| Compound | Symmetry | Method | Result |
|---|---|---|---|
| SrSnS$_{2}$ | P4/mmm | r2SCAN+rVV10 | DOS(E$_{F}$) (with SOC) 0.001 per eV per atom |
| La3GaSn6 | Cmmm | DFT-r2SCAN | DOS(E$_{F}$) (with SOC) 0.57 per eV per atom |
| BaHg6 | Pnma | DFT-r2SCAN | DOS(E$_{F}$) (with SOC) 0.48 per eV per atom |
| Hf$_{3}$TaRu$_{2}$ | P4/mmm | DFT-r2SCAN | DOS(E$_{F}$) (with SOC) 0.66 per eV per atom; spin-orbit-corrected cohesive energy E$_{coh}$ 6.83 eV atom⁻¹ |